With PET-OMat-S (machine-learned potential), we obtain for CuCrO₂ (cuprous chromite) (C2/m) (remark: doubtful) a unit cell volume of 91.83 Å³, a number of formula units Z of 2 and a volume per atom of 11.48 Å³.
With DFT (r2SCAN), we obtain for Nb₄SnRb₂B₈O₂₄ (P1) a unit-cell volume (39 atoms) of 541.7 Å³.
Calculations on TaV₃Co₄Ge₄ (tantalum vanadium cobalt germanide) (P1̄) with DFT (PBEsol) yield a volume of the unit cell of 306.2 Å³, a number of formula units Z of 2 and a volume per atom of 12.76 Å³.
Calculations on double perovskite barium nickel tungstate with BLYP yield a cell volume of 560.0 Å³ and a number of atoms in the cell of 40.